DFT-r2SCAN run on AuPtZr in I4mm, no. 107 finished: EFG Vzz (Zr) = -0.58 ×10²¹ V/m², asymmetry parameter of the electric field gradient at Zr = 0.00, Zr NQCC (absolute value) = 2.48 MHz, highest-frequency Zr NQR line = 0.743 MHz
DFT-HSE06 run on Ti3Ir2NiAl3 in P-62m, +4.5% biaxial strain in the (0001) plane finished: wavenumber of the lowest-lying optical phonon at the Brillouin zone centre (negative if imaginary) = 90.50 cm-1
r²SCAN+rVV10 run on SnMnCu2Te2Se2 in C2, no. 5 finished: elastic constant C46 = -0.7 GPa
r²SCAN+rVV10 and r²SCAN run on SrBi2O4 in C2/m finished: phonon frequency ω of the mode with the highest Raman intensity = 149 cm-1, Raman peak area percent (strongest line) = 34, scattering efficiency of the strongest Raman line = 750 ×10⁻⁹ per cm per sr, Raman efficiency (total) = 2200 ×10⁻⁹ per cm per sr, orientationally averaged clamped-ion permittivity = 4.65
DFT-r2SCAN run on GaAgYLa in F-43m, no. 216 (remark: metallic, and in good metals electrons carry most of the heat) finished: K/G = 2.48, longitudinal wave speed cL = 3.83 km/s, transverse elastic wave velocity vt = 1.96 km/s, Debye-averaged speed of sound = 2.20 km/s, Debye temperature = 222 K, theoretical minimum κL = 0.50 W m⁻¹ K⁻¹
HISS run on SnAu2BaSeS3 in P1, no. 1 finished: me* = 0.35 m0
DFT-r2SCAN run on Ga2Bi2BaO7 in C2, no. 5 finished: elastic constant C46 = 0.2 GPa
DFT-r2SCAN run on RhMn3P2 in Pmc21, no. 26 finished: ΔEf = -0.6 eV/atom
DFT-r2SCAN run on AuSmGe in P63mc, no. 186 finished: R at λ = 450 nm = 49 %, R at λ = 550 nm = 62 %, R at λ = 633 nm = 67 %, R at λ = 650 nm = 67 %
DFT-PBEsol run on Mo3GeSi5 in I4mm, no. 107, biaxially strained by +2% in the (110) plane finished: calculated bandgap energy = 0.0 eV
r²SCAN+rVV10 run on Y4PTeSe2 in P2/m, no. 10 finished: R at λ = 450 nm = 19 %, R at λ = 550 nm = 17 %, R at λ = 633 nm = 44 %, R at λ = 650 nm = 49 %
DFT-r2SCAN run on Pd5La3Si(010) in Imma, no. 74, half a plane of Pd termination above La finished: WF = 3.3 eV
TM run on In4NAs3 in R3m, no. 160, biaxially strained by -2.4% in the (0001) plane finished: volume = 24 Å^3/atom
r²SCAN+rVV10 run on triclinic Ca2V2O7(100)/orthorhombic Ag2BaSnS4(001) junction, lattice match 2 finished: ideal work of separation (W_sep) = 0.777 J/m^2, shortest distance across the interface = 2.55 Å, interface dipole potential = -0.631 eV
DFT-r2SCAN run on TiW2Cr in F-43m finished: Fermi-level density of states g(EF) in the presence of SOC = 0.89 per eV per atom, cohesive energy per atom with spin-orbit coupling (SOC) = 5.75 eV/atom
DFT-r2SCAN run on Mo6SbS8 in R-3 finished: G = 32.4 GPa, elastic modulus = 86.2 GPa, Poisson's ratio (μ) = 0.33, density = 5.72 g/cm^3, modulus of hydrostatic compression = 79.8 GPa, universal anisotropy index (5G_V/GR + KV/KR − 6) = 3.2
r²SCAN+U run on CrGaO3 in C2/c, no. 15 finished: electron mass in a direction 9° away from the perpendicular to the b–c plane = 2.6 m0, electron effective mass along b = 2.7 m0, electron m* at 9° relative to the c axis = 6.6 m0
DFT-r2SCAN run on Ga4Ag4Sr3 in Immm, no. 71 finished: mean Bader charge on strontium atoms = 1.40 e, mean Bader charge on silver atoms = -0.69 e, mean Bader charge on gallium atoms = -0.36 e
r²SCAN+rVV10 run on C11H9Cl2NO6 in P-1, no. 2 finished: m*_DOS (electrons) = 15 m0, CB effective density of states at 300 K = 1.4e+21 cm^-3, E_CB2 − E_CB1 = 0.20 eV, effective mass of a hole (m*h) = 9.2 m0, m*_DOS,h = 8.3 m0, Nv at 300 K = 6e+20 cm^-3
r²SCAN+rVV10 run on ThRb2Br2Cl4 in I4/mmm, no. 139 finished: Rb 4p PDOS per atom integrated over occupied states = 6.0, occupied Rb 4p band centre relative to the VBM = -9.09 eV, Th 6d PDOS per atom integrated over occupied states = 2.2, Th 5f PDOS per atom integrated over occupied states = 0.7, occupied Th 5f band centre relative to the VBM = -0.82 eV, Br 4p PDOS per atom integrated over occupied states = 5.5
DFT-r2SCAN run on MgRh2Si in Fm-3m finished: unscreened Drude plasma frequency ħω_p = 4.67 eV, lowest plasmon excitation energy = 19.63 eV, solar energy absorption of an opaque layer = 49 %, daylight transmittance of a 10 nm film = 31 %, absorptive part ε2 of the interband dielectric function averaged from 800 to 2500 nm = 20
DFT-r2SCAN run on InF3 in Pnma finished: me* = 0.51 m0
DFT-r2SCAN run on Pd8NiSr3 in R3m, no. 160 (remark: the magnetic order is undecided) finished: net magnetization = 0.1 μ_B/atom
r²SCAN with HSE06 band edges run on film of WC on InP(001) (remark: this method failed a lab check: a barrier's change between two contacts on one III–V crystal; this method failed a lab check: a barrier's change between two nitrides or other such compounds on Si or Ge) finished: Schottky barrier height for electrons = 0.544 eV, Schottky barrier height for holes = 0.792 eV
PET-OMAD-S (machine-learned potential) run on Cs2NaInCl6 (cesium sodium indium chloride) in Fm-3m, no. 225 finished: wavenumber of the lowest-lying optical phonon at the Brillouin zone centre (negative if imaginary) = 21.74 cm-1
BLYP run on YIrSi3 in I4mm, (100) surface, 8.3 Å film finished: density of states within about 0.2 eV of the Fermi energy = 0.409 states/eV per atom
optPBE-vdW run on Ni5Co3Mn2 in P4/mmm, no. 123 finished: density of states within about 0.2 eV of the Fermi energy = 1.317 states/eV per atom, spin polarisation in the vicinity of the Fermi level = -17.34 %, maximum spin magnetic moment on a single atom = 1.705 Bohr magnetons
SevenNet-0 (machine-learned potential) run on Au4PdY in F-43m, no. 216 finished: wavenumber of the lowest-lying optical phonon at the Brillouin zone centre (negative if imaginary) = -35.32 cm-1
DFT-HSE06 run on CaSi23 in Pm-3n, no. 223 finished: calculated bandgap energy = 0.0 eV
r²SCAN+rVV10 run on FeY7I12 in R-3, no. 148 finished: magnetisation μ0M = 0.016 T
Boltzmann equation in PET-MAD, on a structure that the potential relaxed and DFT didn't run on Zn2PbSiN4 in Pmn21, no. 31, temperature: 300 finished: proportion of lattice thermal conductivity due to interband phonon tunnelling at 300 K (Boltzmann transport, machine-learned interatomic potential) = 0.52 %, relative weight of the four-phonon channel in the scattering of phonons that carry heat, from MLIP-based Boltzmann transport at 300 K = 4.5 %, phonon mean-free-path at a normalised accumulated thermal conductivity of 0.5 at 300 K (Peierls–Boltzmann equation, ML interatomic potential) = 411.0 nm, a-axis lattice thermal conductivity at 300 K (BTE, machine-learned potential) = 23.97 W m⁻¹ K⁻¹, bb component of the lattice thermal conductivity tensor at 300 K (BTE with MLIP force constants) = 21.28 W m⁻¹ K⁻¹, lattice thermal conductivity κL in the c direction at 300 K from the phonon BTE with a machine learning interatomic potential = 25.31 W m⁻¹ K⁻¹
DFT-r2SCAN run on Rh2LaSrN2 in P-4m2, no. 115 finished: unscreened Drude plasma frequency ħω_p = 4.69 eV, lowest principal unscreened plasma frequency = 1.00 eV, lowest plasmon excitation energy = 12.16 eV, solar energy absorption of an opaque layer = 47 %, daylight transmittance of a 10 nm film = 36 %, hyperbolic bandwidth = 0.25 eV